## Ba2Zr3S8 (C2/m), (31-2) surface
r²SCAN+rVV10 results
surface energy: 0.5 J/m²

## Na1 O6 Se2 Y1 (Pna21)
HSE06 results
calculated least direct gap: 5.69 eV
calculated band gap with spin-orbit coupling: 5.68 eV

## SrPt4B (P6/mmm)
r2SCAN results
colour CIELAB (L*): 80
colour CIELAB (a*): -1
colour CIELAB (b*): 7
colour CIELAB (C*): 7

## GdRuC2 (Cmcm)
r2SCAN results
resistivity times mean free path along worst axis: 55.4 ×10⁻¹⁶ Ω m²
spin polarisation of current: 7 %